crystal	symmetry	method	remark	result
orthorhombic Rb₂Ag₂SnTe₄	No. 42	r2SCAN+rVV10	-	total magnetic moment per formula unit 0.00 μB
Ni5RhZn4	P4/mmm	DFT (r2SCAN)	-	net magnetic moment 1.9 μB per formula unit
monoclinic NaAsS₂	No. 14	DFT (PBE)	-	magnetic moment per formula unit 0.00 μB
orthorhombic CuSi₂O₅	No. 62	hybrid DFT (HSE06)	the magnetic order is undecided	total magnetic moment 1.00 μB per formula unit
orthorhombic SrMgH₄	No. 36	rev-vdW-DF2	-	net moment per formula unit 0.00 μB
tetragonal Cd₂₉In₂Se₂₄S₈	No. 111	r2SCAN+rVV10	-	total spin moment 0.00 μB per formula unit
monoclinic NiPt	No. 10	hybrid DFT (HSE06)	-	magnetic moment per formula unit 1.37 μB
tetragonal Rh₂CoPb	No. 139	PBEsol+SOC	another spin order may be lower	net moment 2.22 μB/formula unit
rhombohedral LaYMn₂O₆	No. 146	r2SCAN+U	-	net magnetic moment 8.0 μB/formula unit
RaMn2O3	Immm	r2SCAN+U	-	magnetic moment 0.00 μB per formula unit
rhombohedral Ir₈O	No. 166	DFT (r2SCAN)	-	magnetic moment 0.00 μB/formula unit
RhO2F6	P-1	HISS	another spin order may be lower	magnetic moment 1.00 μB per formula unit
Co3PdCu2	P3m1	revPBE	another spin order may be lower	magnetic moment per formula unit 5.50 μB
tetragonal Gd₅In₃O	No. 140	DFT (r2SCAN)	-	M_tot 0.00 μB per formula unit
tetragonal Rb₂VBr₄	No. 139	r2SCAN+U+rVV10	-	total magnetic moment per formula unit 0.00 μ_B
Ni5Cu3	Cmmm	GAM	-	magnetic moment per formula unit 2.65 μB
NaNbN2	P63/mmc	r2SCAN+rVV10	-	total magnetic moment per formula unit 0.00 μ_B
trigonal V₂MoSe₆	No. 156	r2SCAN+rVV10	the magnetic order is undecided	total magnetic moment 0.00 μB/formula unit
cubic BiPtSe	No. 198	DFT (r2SCAN)	-	total magnetic moment 0.00 μB per formula unit
tetragonal Ti₂FeIr₂PdAl₂	No. 115	HSE12s	another spin order may be lower	net magnetic moment 2.21 μB per formula unit
ζ-V₂O₅	No. 12	DFT (r2SCAN)	-	magnetic moment 0.00 μB/formula unit
monoclinic InAlNbSe₅	No. 12	r2SCAN+rVV10	the magnetic order is undecided	magnetic moment per formula unit 0.00 μB
orthorhombic SmNiSn	No. 62	DFT (r2SCAN)	4f moments left out	total magnetic moment 0.00 μB per formula unit
orthorhombic ZrMn₂BC	No. 63	DFT (r2SCAN)	-	magnetic moment per formula unit 0.00 μB
monoclinic Sb₂Te₃	No. 12	r2SCAN+D4	-	magnetic moment 0.00 μB per formula unit
cubic MoNiCuAl	No. 216	DFT (r2SCAN)	another spin order may be lower	magnetic moment per formula unit 1.56 μB
K2SiN2	Ibam	r2SCAN+rVV10	-	total spin moment 0.00 μB/formula unit
orthorhombic PtZnIn₂	No. 63	DFT (r2SCAN)	-	magnetic moment per formula unit 0.00 μB
orthorhombic ErAlO₃	No. 63	DFT (r2SCAN)	4f moments left out	magnetic moment per formula unit 0.00 μB
tetragonal Zr₄NiGa	No. 124	DFT (r2SCAN)	the magnetic order is undecided	magnetic moment 0.52 μB/formula unit
U2Rh3Si	R-3m	DFT (PBE)	-	total spin moment 3.2 μB/formula unit
tetragonal Sr₂Ca₂Mg	No. 139	r2SCAN+rVV10	-	net moment 0.00 μB/formula unit